First-principles data

Crystal & Symmetry & System & Theory & Remark & Result \\
\hline
PdGeS$_3$ & C2/m & antisite Pd on the Ge sublattice (PdGe) & r2SCAN+rVV10 with HSE06 band edges & - & spectral width of the emission at T = 300 K (h⁺ capture, initial q = -1) 0.25 eV \\
chalcopyrite CuAlS$_2$ & - & S monovacancy (VS) & r2SCAN with HSE06 band edges & - & spectral width of the emission at T = 300 K (h⁺ capture, initial q = -1) 0.32 eV \\
LaCuS$_2$ & P2$_1$/c & Zr-for-La substitution (ZrLa) & r2SCAN with HSE06 band edges & further charges may be stable & spectral width of the emission at T = 300 K (h⁺ capture, initial q = 0) 0.26 eV \\
Sr$_4$Se$_3$S & R$\bar{3}$m & N-for-Se substitution (NSe), 6c lattice site at (0, 0, 0.25) in reduced coordinates & r2SCAN+rVV10 with HSE06 band edges & - & free-to-bound emission linewidth at 300 K (electron capture in charge state 0) 0.46 eV \\